Computed values

r2SCAN meta-GGA gives stoichiometric NiBi$_3$ a (V$_{compound}$ − V$_{elements}$)/V$_{elements}$ of -8.64 %, an enthalpy of formation from the elements of 10.00 kJ/mol and an energy with respect to the most stable combination of other phases of 10.0 kJ/mol.
r2SCAN+rVV10 predicts that non-crystalline Ga$_{24}$Sb$_{18}$Se$_{33}$Te$_{25}$ (remark: a learned potential made the glass) has a vibrational entropy at room temperature of 5.17 k_B per atom and a zero-point vibrational energy of 23.6 meV atom⁻¹.
r2SCAN meta-GGA gives Hf$_3$FeNi$_2$ (Cmmm, No. 65) an energy above hull (E$_{hull}$) of 92 meV atom⁻¹, a cohesive energy (E$_{coh}$) of 5.81 eV per atom, a total density of states (TDOS) at E$_F$ of 0.82 per eV per atom, a band value of the electronic specific heat coefficient of 11.58 mJ/(mol K²), a mass per unit volume of 12.39 g cm⁻³ and a formation energy with SOC of -0.317 eV per atom.
PBEsol+DMFT gives NbWS$_2$Se$_2$ (P$\bar{3}$m1, No. 164) a Sommerfeld coefficient γ of 7.326 mJ/(mol K²).
r2SCAN meta-GGA predicts that Mn (P4$_1$32, No. 213) has an energy above hull (E$_{hull}$) of 21 meV atom⁻¹, a cohesive energy (E$_{coh}$) of 3.21 eV per atom, a total density of states (TDOS) at E$_F$ of 0.32 per eV per atom, a band value of the electronic specific heat coefficient of 0.77 mJ/(mol K²) and a mass per unit volume of 6.39 g cm⁻³. As measured, Mn (P4132) has a density of 7.29 g/cm³ (β). As measured, Mn (I-43m) has a cohesive energy of 281 kJ/mol, or 2.91 eV per atom (atomisation enthalpy). As measured, Mn (phase not stated) has a Sommerfeld coefficient of 13.8 mJ/(mol K²) (2 to 4 K).
r2SCAN meta-GGA predicts that Sc$_8$CoSn$_2$ (Immm, No. 71) has an energy above hull (E$_{hull}$) of 64 meV atom⁻¹, a cohesive energy (E$_{coh}$) of 4.31 eV per atom, a total density of states (TDOS) at E$_F$ of 0.89 per eV per atom, a band value of the electronic specific heat coefficient of 23.0 mJ/(mol K²), a mass per unit volume of 4.50 g cm⁻³ and a formation energy with SOC of -0.362 eV per atom.
r2SCAN+rVV10 gives La$_4$As$_3$F (Cmmm, No. 65) an energy above hull (E$_{hull}$) of 92 meV atom⁻¹, a cohesive energy (E$_{coh}$) of 5.42 eV per atom, a total density of states (TDOS) at E$_F$ of 0.41 per eV per atom, a band value of the electronic specific heat coefficient of 7.76 mJ/(mol K²) and a mass per unit volume of 6.14 g cm⁻³.
r2SCAN, harmonic, at constant volume predicts that DyFeB4 (Cmmm) has a harmonic heat capacity C$_V$ at 298 K (r2SCAN) of 97.2 J/(mol K).